Simulation summary

Formula  Symmetry  Theory  Remark  Net moment per formula unit [μB]
Be<sub>3</sub>SeS<sub>2</sub>  Pmn2<sub>1</sub>  DFT-HSE06  -  0.00
rock-salt VO  Fm-3m  MS2  in its own antiferromagnetic order  0.00
TaCo4Al3  I4/mmm  WC  -  2.09
CuAu-I-type MnPd  -  SOGGA  -  0.00
Mn2SeS  P4/nmm  DFT-r2SCAN  -  0.00
Ba6MgHf(BO3)6  R-3  DFT-r2SCAN  -  0.00
La<sub>3</sub>Ni<sub>2</sub>Si<sub>2</sub>N<sub>3</sub>  I4/mmm  DFT-r2SCAN  -  0.00
YAu<sub>3</sub>S<sub>3</sub>  C2/c  r2SCAN+rVV10  -  0.00
Cu(OH)F  P2<sub>1</sub>/c  r2SCANh  -  0.00
Nb<sub>2</sub>MoTe<sub>4</sub>  P-1  r2SCAN+rVV10  the magnetic order is undecided  0.38
CrPtAs  P-62m  AM05  another spin order may be lower  3.16
LiAlGe2P4  I-4  r2SCAN+rVV10  -  0.00
Sr<sub>3</sub>NiAs<sub>2</sub>O<sub>9</sub>  P-3m1  DFT-r2SCAN  another spin order may be lower  2.01
Y<sub>3</sub>GaTe<sub>2</sub>  Immm  DFT-r2SCAN  -  0.00
NbCrTe5  P21/m  MS-B86bl  other calculations of this phase find no net moment  2.88
HfP<sub>2</sub>  P4/nmm  DFT-PBEsol  -  0.00
(NO2)NO2Cl2F4  P1  r2SCAN+D4  -  0.00
Li<sub>3</sub>FeV(PO<sub>4</sub>)<sub>2</sub>F<sub>2</sub>  P-1  r2SCAN+U  -  0.00
Sc2FeO3S  P-6m2  DFT-PBE  another spin order may be lower  3.87
NiCdLiF6  P-31c  DFT-r2SCAN  -  0.00
hexagonal Pt$_{2}$SrKP$_{2}$  P$\bar{6}$m2, No. 187  DFT-r2SCAN  -  0.00
NbPt<sub>3</sub>Si  C2/m  DFT-r2SCAN  -  0.00
LuCu<sub>2</sub>Si<sub>2</sub>  I4/mmm  DFT-r2SCAN  -  0.00
Au<sub>4</sub>MnNiGe<sub>2</sub>S<sub>8</sub>  Amm2  DFT-PBEsol  another spin order may be lower  4.33
SrZn(SeCN)4  I-4c2  DFT-r2SCAN  -  0.00
Zr<sub>5</sub>SnSb<sub>3</sub>  Amm2  DFT-r2SCAN  -  0.00
Ta<sub>3</sub>TiMn<sub>8</sub>In<sub>4</sub>  Pm-3m  DFT-PBEsol  another spin order may be lower  8.83
LiGdCuI<sub>5</sub>  Cc  DFT-r2SCAN  the magnetic order is undecided  7.00
Cs<sub>3</sub>TlSiTe<sub>4</sub>  P-43n  r2SCAN+rVV10  -  0.00
Ti2B2O  R-3m  DFT-r2SCAN  -  0.00
IrSn<sub>3</sub>S  P4/nmm  r2SCAN+rVV10  -  0.00
RbNa<sub>2</sub>BO<sub>3</sub>  Pmmn  DFT-r2SCAN  -  0.00